Simulation summary

crystal	space group	system	theory	result	experiment
Mn2NiBi2	P63mc	-	DFT-r2SCAN	formation enthalpy -0.09 eV/atom	-
rhombohedral KInI2	R-3m	-	DD-r²SCANH with spin-orbit coupling	difference between the lowest direct and fundamental band gaps (E_dir − E_g) in DD-r2SCANH 0.00 eV	-
cubic Th4C3N	Pm-3m	-	PBEsol with the coupling to phonons	electronic specific heat coefficient γ 15.47 mJ/(mol K²)	-
rutile SnO2	P42/mnm	at 8 GPa	DFT-PBE	theoretical lowest direct band-gap energy E_dir 1.056 eV	SnO2 (P42/mnm): band gap = 3.6 eV (n-type)
monoclinic FeB2O3F2	P2/c	element: Fe	r²SCAN+U+V	mean Hubbard parameter U from r2SCAN linear-response calculations 6.09 eV; mean linear-response V (metal–ligand, r2SCAN) 0.79 eV	-
tetragonal LuOCl	P4/nmm	-	DFT (LDA)	static ε_r 16.7	-
trigonal Cd2AsI	P3m1	sheet, number of layers: 2	DFT (LDA)	cleavage energy E_cl 0.20 J m-2	-
tetragonal SrNb4O6	P4/mmm	-	DFT-r2SCAN	theoretical VBM–CBM gap 0.00 eV	-
trigonal ZrMo2O8	P-3m1	sheet, number of layers: 2	r²SCAN+D3(BJ)	cleavage energy E_cl 0.49 J m-2	-
hexagonal BaS	P63/mmc	-	DFT-r2SCAN	density 4.27 g/cm³; E_coh 4.89 eV/atom	BaS (Fm-3m): cohesive energy = 217.6 kcal/mol; BaS (cubic, Fm-3m): density = 4.25 g/cm³ (298 K)
rhombohedral GeBi2Te4	R3m	sheet, number of layers: 1	rVV10	cleavage energy E_cl 0.47 J m-2	-
tetragonal NaLiFe2Se4	I-4	-	r²SCAN+rVV10	magnetic moment 0.00 μB per atom	-
hexagonal CsNbI3	P63/mmc	-	r²SCAN+rVV10	theoretical minimum direct band gap 1.57 eV	-
tetragonal SrAu3Ge	P4/nmm	-	DFT-r2SCAN	formation enthalpy -0.56 eV/atom	-
NaCaYCl6	R3	-	r²SCAN+rVV10	theoretical minimum direct band gap 5.77 eV	-
cubic CaNiCl3	Pm-3m	-	DFT-PBE	formation enthalpy -1.18 eV/atom	-